Q: What does r2SCAN+U+rVV10 give for Cr1 Ge1 Li1 O4 (Imma)?
A: The maximum local magnetic moment is 2.43 μB, the volume magnetization μ$_{0M}$ is 0.00 T and the FM stabilisation energy against the most favourable competing order is -14 meV per magnetic atom.

Task: estimate the r2SCAN result for CeVO4Cl (C2/m) (at 600 K).
Answer: 3rd-order/2nd-order force ratio in percent for thermal displacements with classical statistics 21, four-phonon scattering as a percentage of all scattering of heat-carrying phonons 26 and percentage of κ$_{lat}$ carried by phonon coherences 34

Q: What does PET-MAD-S 1.6 (machine-learned potential) give for Ga3 Ta2 Zn1 (R$\bar{3}$m)?
A: The minimum optical phonon frequency ω$_{min}$ at the Γ point (imaginary modes negative) is 57.65 cm^-1.

Q: What does r2SCAN+rVV10 give for MgCdSe2 (Pc)?
A: The centroid of the Mg-projected phonon DOS is 237 cm^-1, the centroid of the Cd-projected phonon DOS is 98 cm^-1 and the centroid of the Se-projected phonon DOS is 138 cm^-1.

Task: estimate the HSE06 result for cesium dihydrogen phosphite (P2$_1$/c).
Answer: calculated direct gap E$_g$^dir 7.90 eV

Q: What does r2SCAN+U give for Mg1 Mn1 O3 (Pnma) (at 300 K)?
A: The κ$_L$ along a in a single 100 nm grain is 5.2 W/m·K, the phonon thermal conductivity in the b direction inside one 100 nm grain is 5.5 W/m·K and the lattice thermal conductivity along the c axis within a single 100 nm grain is 4.7 W/m·K.

Task: estimate the PBEsol result for Ge1 S1 Se1 Sn1 (Pmmn) (at 1 GPa) (remark: without LO-TO splitting).
Answer: maximum zone-center phonon frequency (no LO-TO splitting) 185 cm^-1

Task: estimate the r2SCAN and r2SCAN+rVV10 result for caesium silver bismuth chloride double perovskite.
Answer: optical dielectric constant 3.88, ionic dielectric constant 6.21, index of refraction (n) 1.97, birefringence δ 0.000, reflectivity below the band gap 0.107 and high-frequency polarizability α$_∞$ 36.0 Å³ per formula unit